HSE with spin-orbit coupling, exact exchange interpolated by composition run on Ga2In2As3P at +0.1% strain finished: height of the lowest X or L valley = 0.479 eV